[r²SCAN+rVV10] Pd3Te2 in Cmcm: shear modulus = 29 GPa, Young's modulus = 82 GPa